First-principles data

Within r2SCAN meta-GGA, BaPd2AsP (I4/mmm) is found to have an enthalpy of formation of -0.86 eV/atom.